First-principles data

| crystal | symmetry | functional | volume [Å³ per atom] |
|---|---|---|---|
| magnesium nickel oxide (Mg₃NiO₄) | Pm3̄m | r2SCAN+U | 9.3 |
| scandium indium aluminum nitride (Sc₂InAlN₄) | Pm | DFT (r2SCAN) | 13.5 |
| zirconium selenide (ZrSe) | P6₃/mmc | rev-vdW-DF2 | 19.8 |
| BaIrZn intermetallic | P4/nmm | DFT (r2SCAN) | 23.9 |